DFT results

According to PBEsol, Sc2Ge3 [Immm, #71] has a cell volume of 184.1 Å³, a number of atoms in the cell of 10 and a volume per atom of 18.41 Å³.
According to r2SCAN, AlZnLiS3 [P21, #4] has a cell volume (Z = 4) of 472.8 Å³ and a volume per atom of 19.70 Å³.
At the r2SCAN level, corundum-type vanadium sesquioxide [R-3c, #167] shows a cell volume (hexagonal axes) of 301.7 Å³ and a number of atoms in the cell of 30.
At the PBE level, SnGe [R-3m, #166] shows a cell volume (hexagonal axes) of 359.0 Å³ and a number of atoms in the cell of 12.
According to MACE-MPA-0 (machine-learned potential), AlIn2Sb2As [Imm2, #44] has a cell volume (Z = 2) of 377.5 Å³.
At the r2SCAN level, Ga2Cu5Mn [P4/mmm, #123] shows a cell volume of 100.6 Å³ and a number of formula units Z of 1.
According to r2SCAN, orthorhombic yttrium indium oxide has a cell volume (Z = 4) of 258.6 Å³.
At the r2SCAN level, B2 TiRu [Pm-3m] shows a cell volume (Z = 1) of 28.84 Å³.
According to PBEsol, SrPd3Pt2 [Cmmm] has a cell volume (Z = 2) of 217.7 Å³ and a volume per atom of 18.14 Å³.
According to PBE, CrCaCl5 [C2/c, #15] has a cell volume of 676.6 Å³ and a number of formula units Z of 4.
At the PET-MAD-S 1.6 (machine-learned potential) level, HgFr4As2 [C2/m, #12] shows a cell volume (14 atoms) of 672.2 Å³.
At the PBEsol level, CrFe5Cu2 [I4/mmm] (remark: doubtful) shows a cell volume of 173.3 Å³, a number of formula units Z of 2 and a volume per atom of 10.83 Å³.
At the HSE06 level, SnBa3S4O [R3m, #160] shows a cell volume (hexagonal axes, Z = 3) of 824.1 Å³ and a volume per atom of 30.52 Å³.
At the rigid-ion Morse (force field) level, Al4GeO8 [C2/m, #12] shows a cell volume of 248.9 Å³ and a number of formula units Z of 2.
According to r2SCAN+D4, SbBr3Cl2 [P63/mmc, #194] has a cell volume (Z = 2) of 422.2 Å³ and a volume per atom of 35.18 Å³.
According to AM05, InSnSb [P3m1] has a cell volume of 86.26 Å³ and a number of formula units Z of 1.
According to HSE06, V2Ru2Co3Pt [Fmmm] has a cell volume of 386.1 Å³, a number of formula units Z of 4 and a volume per atom of 12.07 Å³.
According to PBEsol, CuAu-ordered GaAlAs2 [P-4m2, #115] has a cell volume (4 atoms) of 91.25 Å³ and a volume per atom of 22.81 Å³.
At the HISS level, SnNi3N [Pm-3m, #221] shows a cell volume (5 atoms) of 56.41 Å³.
According to r2SCAN, Au6Cs2Se3S [Cm, #8] has a cell volume of 748.0 Å³ and a number of formula units Z of 2.
According to PBE, Be3CuTi2 [R-3m, #166] has a cell volume (hexagonal axes, Z = 3) of 210.2 Å³.
At the LDA level, water [P42nm, #102] shows a cell volume (Z = 2) of 31.45 Å³.
According to r2SCAN, AuYGe [P63mc, #186] has a cell volume of 125.5 Å³ and a number of atoms in the cell of 6.
According to PBEsol, Ga2In3Sb5 [I-4m2, #119] has a cell volume of 642.7 Å³ and a number of atoms in the cell of 20.